{"compound": "MoTeO6", "space_group": "R-3", "method": "DFT-HSE06", "magnetic moment [μB per formula unit]": 0.00}